DFT results

Sc2SnSe in Pmmn | DFT (r2SCAN) | convex hull distance ΔE_hull: 68 meV atom⁻¹ | cohesive energy (E_coh): 4.68 eV per atom | N(E_F): 0.26 per eV per atom | unenhanced Sommerfeld coefficient γ: 2.48 mJ/(mol K²) | density: 5.20 g cm⁻³ | formation energy per atom including spin-orbit coupling: -1.224 eV per atom
La2Pt3AuGe4 in P-4m2 | DFT (r2SCAN) | convex hull distance ΔE_hull: 17 meV atom⁻¹ | cohesive energy (E_coh): 5.34 eV per atom | N(E_F): 0.45 per eV per atom | unenhanced Sommerfeld coefficient γ: 10.7 mJ/(mol K²) | density: 11.33 g cm⁻³ | formation energy per atom including spin-orbit coupling: -0.946 eV per atom